Simulation summary

trigonal AlF6KLi2 (#149) / DFT-r2SCAN / cell volume (10 atoms): 130.3 Å³
C15 LuRh2 (Fd-3m) / DFT-r2SCAN / conventional cell volume: 407.8 Å³ / number of formula units Z: 8
monoclinic LaO9V3 (#11) / DFT-HSE06 / volume of the unit cell (26 atoms): 347.9 Å³ / volume per atom: 13.38 Å³
tetragonal Al2IrNb (#123) / PET-OMAD-S (machine-learned potential) / unit cell volume: 59.53 Å³ / number of formula units Z: 1 / volume per atom: 14.88 Å³
orthorhombic IrMnNiTi (#47) / DFT-PBEsol (remark: not the ground state; doubtful: it relaxed to a cell whose proportions differ from the given one's by over 8%) / unit cell volume (Z = 1): 50.98 Å³
hexagonal KNbO9Si3 (#188) / DFT-r2SCAN / cell volume: 392.3 Å³ / number of formula units Z: 2 / volume per atom: 14.01 Å³
monoclinic AsS5W (#15) / DFT-PBEsol / conventional cell volume (28 atoms): 601.0 Å³
CaPtGa (Pnma) / DFT-r2SCAN / unit cell volume: 237.6 Å³ / number of formula units Z: 4
orthorhombic AgCo4Nb2W (#47) / DFT-PBEsol / unit cell volume (8 atoms): 105.3 Å³
orthorhombic Ir5Ti6 (#65) / PET-OMat-S (machine-learned potential) / unit cell volume: 351.3 Å³ / number of atoms in the cell: 22
monoclinic Hf2SSe5Zr (#8) / r2SCAN+D3(BJ) / conventional cell volume: 448.1 Å³ / number of atoms in the cell: 18 / volume per atom: 24.90 Å³
rhombohedral Ge2SbV (#160) / DFT-PBEsol / cell volume (hexagonal axes, Z = 3): 230.1 Å³
cubic F6SiTl2 (#225) / r2SCAN0 / cell volume (36 atoms): 606.2 Å³ / volume per atom: 16.84 Å³
Ti3RuAl2 (P4/mmm) / DFT-PBEsol / conventional cell volume: 92.46 Å³ / number of atoms in the cell: 6
trigonal K3Nb2O8Y (#164) / SevenNet-l3i5 (machine-learned potential) / cell volume V: 259.7 Å³ / number of atoms in the cell: 14
monoclinic ordered HfSi0.25Ge0.75 (#6) / DFT-PBEsol / cell volume V (8 atoms): 140.1 Å³
Sr3Ge4O7Se4 (Cm) / DFT-r2SCAN / cell volume (Z = 2): 784.4 Å³
half-Heusler ErNiSb (#216) / DFT-r2SCAN / volume of the conventional unit cell (12 atoms): 248.0 Å³
orthorhombic Ge5S4Se (#71) / PET-MAD-S 1.6 (machine-learned potential) / conventional cell volume: 408.3 Å³ / number of formula units Z: 2
tetragonal C4InTi8 (#87) / PET-OMAD-S (machine-learned potential) / cell volume (26 atoms): 349.0 Å³
orthorhombic IrMgY (#74) / DFT-PBEsol / cell volume V: 234.0 Å³ / number of atoms in the cell: 12
eta-carbide-type Co3Mo3N / r2SCAN+rVV10 / volume of the unit cell: 1324 Å³ / number of formula units Z: 16
tetragonal EuNa4Te3 (#140) / DFT-PBE / volume of the conventional unit cell: 1020 Å³ / number of atoms in the cell: 32
orthorhombic O4SiTi (#26) / DFT-r2SCAN / unit cell volume: 217.1 Å³ / number of atoms in the cell: 12
orthorhombic Au10Ga2Sr (#69) / DFT-r2SCAN / cell volume: 993.7 Å³ / number of formula units Z: 4
orthorhombic CoGeNiSi (#25) / DFT-PBE (remark: doubtful: it relaxed to a cell whose proportions differ from the given one's by over 8%) / unit-cell volume (Z = 1): 49.50 Å³
quartz (O2Si) (#154) / DFT-PBEsol / cell volume V: 115.3 Å³ / number of formula units Z: 3
rhombohedral IInNaP (#160) / PET-OMat-S (machine-learned potential) / cell volume (hexagonal axes, Z = 3): 342.6 Å³
monoclinic AgCa2Rh2 (#12) / SCAN+rVV10 / volume of the unit cell (Z = 2): 206.5 Å³ / volume per atom: 20.65 Å³
Be (P63/mmc) / optB88-vdW / unit cell volume: 15.88 Å³ / number of atoms in the cell: 2
ZnHg2Te3 (I-4m2) / PET-MAD-S 1.6 (machine-learned potential) / volume of the conventional unit cell (Z = 2): 396.2 Å³ / volume per atom: 33.02 Å³
YOBr (P4/nmm) / DFT-r2SCAN / volume of the conventional unit cell (Z = 2): 126.6 Å³